Simulation summary

Task: estimate the r²SCAN result for orthorhombic WRu$_6$Al$_5$ in Cmmm, #65.
Answer: mean Bader basin volume (W) 13.3 Å³, mean Bader basin volume (Ru) 20.7 Å³ and mean Bader basin volume (Al) 5.0 Å³